Computed values

- elpasolite LuKCs2F6, gap: HSE06, wavelength: 589, thickness: 500: an independent-particle absorption spectrum (r2SCAN, shifted to HSE06's gap) (remark: on HSE06's gap) absorption coefficient at 589 nm 0.00 per μm, photovoltaic efficiency limit for an absorber thickness of 500 nm 0.0 %, optical constant n at 589 nm 1.47, birefringence value (Δn) at λ = 589 nm 0.000, constringence 102.5